monoclinic CsAg₃Se₂ in C2/m
functional: r2SCAN + SOC
remark: The undoped crystal's own electrons and holes change the coefficient by 10 μV/K or more up to 10¹⁸ per cm³ at 600 K and up to 10¹⁹ at 900 K, and the second set's often at heavier doping and lower temperature too. Those values, of which some even have their sign reversed, hang on the gap, and on giving electrons and holes the same relaxation time. r2SCAN usually makes a gap too narrow. HSE06 gives these bands a gap of 0.94 eV
largest principal value of the undoped σ/τ tensor at 300 K: 0.00019 ×10¹⁸ per Ω m s
largest principal value of the undoped σ/τ tensor at 600 K: 0.055 ×10¹⁸ per Ω m s
largest principal value of the undoped σ/τ tensor at 900 K: 0.43 ×10¹⁸ per Ω m s
σ_2/τ (undoped, 300 K): 0.00011 ×10¹⁸ per Ω m s
σ_2/τ (undoped, 600 K): 0.037 ×10¹⁸ per Ω m s
σ_2/τ (undoped, 900 K): 0.32 ×10¹⁸ per Ω m s

RhAsP in P21/c
functional: r2SCAN + SOC
remark: The undoped crystal's own electrons and holes change the coefficient by 10 μV/K or more up to 10¹⁸ per cm³ at 600 K and up to 10¹⁹ at 900 K, and the second set's often at heavier doping and lower temperature too. Those values hang on the gap, and on giving electrons and holes the same relaxation time. r2SCAN usually makes a gap too narrow. HSE06 gives these bands a gap of 0.87 eV
largest principal value of the undoped σ/τ tensor at 300 K: 6.2e-05 ×10¹⁸ per Ω m s
largest principal value of the undoped σ/τ tensor at 600 K: 0.070 ×10¹⁸ per Ω m s
largest principal value of the undoped σ/τ tensor at 900 K: 0.89 ×10¹⁸ per Ω m s
σ_2/τ (undoped, 300 K): 5.1e-05 ×10¹⁸ per Ω m s
σ_2/τ (undoped, 600 K): 0.059 ×10¹⁸ per Ω m s
σ_2/τ (undoped, 900 K): 0.75 ×10¹⁸ per Ω m s

monoclinic SrRh₂(SeO₃)₄ in P2/m
functional: r2SCAN + SOC
largest principal value of the undoped σ/τ tensor at 900 K: 0.00077 ×10¹⁸ per Ω m s
σ_2/τ (undoped, 900 K): 9.9e-05 ×10¹⁸ per Ω m s
undoped electrical conductivity normalised by relaxation time τ (third principal axis, 900 K): 6.4e-05 ×10¹⁸ per Ω m s

orthorhombic SnO in Pmn2₁
functional: r2SCAN + SOC
undoped electrical conductivity over relaxation time along the a axis at 900 K: 0.00045 ×10¹⁸ per Ω m s
intrinsic b-axis conductivity per unit relaxation time (σ_b/τ) at T = 900 K: 0.00034 ×10¹⁸ per Ω m s
intrinsic electrical conductivity in the c direction divided by the relaxation time at 900 K: 0.00022 ×10¹⁸ per Ω m s

monoclinic Hg₃Se₂S in Cc
functional: r2SCAN + SOC
remark: The undoped crystal's own electrons and holes change the coefficient by 10 μV/K or more up to 10¹⁹ per cm³ at 300 K, up to 10²⁰ at 600 K and up to 10²⁰ at 900 K, and the second set's often at heavier doping and lower temperature too. Those values, of which some even have their sign reversed, hang on the gap, and on giving electrons and holes the same relaxation time. r2SCAN can close a real gap. HSE06 gives these bands no gap
largest principal value of the undoped σ/τ tensor at 300 K: 0.92 ×10¹⁸ per Ω m s
largest principal value of the undoped σ/τ tensor at 600 K: 2.4 ×10¹⁸ per Ω m s
largest principal value of the undoped σ/τ tensor at 900 K: 4.2 ×10¹⁸ per Ω m s
σ_2/τ (undoped, 300 K): 0.89 ×10¹⁸ per Ω m s
σ_2/τ (undoped, 600 K): 2.3 ×10¹⁸ per Ω m s
σ_2/τ (undoped, 900 K): 4.2 ×10¹⁸ per Ω m s

BaAu2SnSe3S in P1
functional: r2SCAN + SOC
remark: The undoped crystal's own electrons and holes change the coefficient by 10 μV/K or more up to 10¹⁸ per cm³ at 900 K, and the second set's often at heavier doping and lower temperature too. Those values hang on the gap, and on giving electrons and holes the same relaxation time. r2SCAN usually makes a gap too narrow. HSE06 gives these bands a gap of 1.29 eV
largest principal value of the undoped σ/τ tensor at 600 K: 0.00085 ×10¹⁸ per Ω m s
largest principal value of the undoped σ/τ tensor at 900 K: 0.030 ×10¹⁸ per Ω m s
σ_2/τ (undoped, 600 K): 0.00061 ×10¹⁸ per Ω m s
σ_2/τ (undoped, 900 K): 0.020 ×10¹⁸ per Ω m s
undoped electrical conductivity normalised by relaxation time τ (third principal axis, 600 K): 0.00059 ×10¹⁸ per Ω m s
undoped electrical conductivity normalised by relaxation time τ (third principal axis, 900 K): 0.019 ×10¹⁸ per Ω m s

orthorhombic HgCd₂Te₃ in Cmc2₁
functional: r2SCAN + SOC
remark: The undoped crystal's own electrons and holes change the coefficient by 10 μV/K or more up to 10¹⁸ per cm³ at 600 K and up to 10¹⁹ at 900 K, and the second set's often at heavier doping and lower temperature too. Those values, of which some even have their sign reversed, hang on the gap, and on giving electrons and holes the same relaxation time. r2SCAN usually makes a gap too narrow. HSE06 gives these bands a gap of 0.76 eV
undoped electrical conductivity over relaxation time along the a axis at 300 K: 0.00017 ×10¹⁸ per Ω m s
undoped electrical conductivity over relaxation time along the a axis at 600 K: 0.036 ×10¹⁸ per Ω m s
undoped electrical conductivity over relaxation time along the a axis at 900 K: 0.26 ×10¹⁸ per Ω m s
intrinsic b-axis conductivity per unit relaxation time (σ_b/τ) at T = 300 K: 0.00017 ×10¹⁸ per Ω m s
intrinsic b-axis conductivity per unit relaxation time (σ_b/τ) at T = 600 K: 0.036 ×10¹⁸ per Ω m s
intrinsic b-axis conductivity per unit relaxation time (σ_b/τ) at T = 900 K: 0.26 ×10¹⁸ per Ω m s

orthorhombic AgInHfS₄ in Imma
functional: HSE06 + SOC
undoped electrical conductivity over relaxation time along the a axis at 900 K: 0.00045 ×10¹⁸ per Ω m s
intrinsic b-axis conductivity per unit relaxation time (σ_b/τ) at T = 900 K: 0.00045 ×10¹⁸ per Ω m s
intrinsic electrical conductivity in the c direction divided by the relaxation time at 900 K: 0.00042 ×10¹⁸ per Ω m s

monoclinic HgCd₅O₆ in C2/m
functional: r2SCAN + SOC
remark: The undoped crystal's own electrons and holes change the coefficient by 10 μV/K or more up to 10²¹ per cm³ at 300 K, up to 10²¹ at 600 K and up to 10²¹ at 900 K, and the second set's often at heavier doping and lower temperature too. Those values hang on the overlap, and on giving electrons and holes the same relaxation time. r2SCAN can close a real gap
intrinsic conductivity normalised by the relaxation time τ at 300 K: 14 ×10¹⁸ per Ω m s
intrinsic conductivity normalised by the relaxation time τ at 600 K: 20 ×10¹⁸ per Ω m s
intrinsic conductivity normalised by the relaxation time τ at 900 K: 24 ×10¹⁸ per Ω m s

hexagonal YAuGe in P6₃mc
functional: HSE06 + SOC
intrinsic conductivity normalised by the relaxation time τ at 300 K: 28 ×10¹⁸ per Ω m s
intrinsic conductivity normalised by the relaxation time τ at 600 K: 33 ×10¹⁸ per Ω m s
intrinsic conductivity normalised by the relaxation time τ at 900 K: 38 ×10¹⁸ per Ω m s

rhombohedral Bi₃AsTe₆ in R3m
functional: r2SCAN + SOC
remark: The undoped crystal's own electrons and holes change the coefficient by 10 μV/K or more up to 10¹⁹ per cm³ at 300 K, up to 10²⁰ at 600 K and up to 10²⁰ at 900 K, and the second set's often at heavier doping and lower temperature too. Those values, of which some even have their sign reversed, hang on the gap, and on giving electrons and holes the same relaxation time. r2SCAN usually makes a gap too narrow. HSE06 gives these bands a gap of 0.07 eV
undoped electrical conductivity over relaxation time along the a axis at 600 K: 3.9 ×10¹⁸ per Ω m s
undoped electrical conductivity over relaxation time along the a axis at 900 K: 7.9 ×10¹⁸ per Ω m s
intrinsic electrical conductivity in the c direction divided by the relaxation time at 600 K: 1.0 ×10¹⁸ per Ω m s

orthorhombic IrSbSe in Pca2₁
functional: HSE06 + SOC
undoped electrical conductivity over relaxation time along the a axis at 900 K: 0.00068 ×10¹⁸ per Ω m s
intrinsic b-axis conductivity per unit relaxation time (σ_b/τ) at T = 900 K: 0.00070 ×10¹⁸ per Ω m s
intrinsic electrical conductivity in the c direction divided by the relaxation time at 900 K: 0.00065 ×10¹⁸ per Ω m s